First-principles data

green phase BaHo2CuO5 was studied in r2SCAN+U, where its mean-field ordering temperature excluding 4f moments equals 28 K, its θCW without 4f moments equals -30 K, its spin wave (SW) bandwidth WSW equals 15 meV, its highest magnon speed equals 12 km s⁻¹ and its lowest spin-wave speed c_min equals 1.3 km s⁻¹.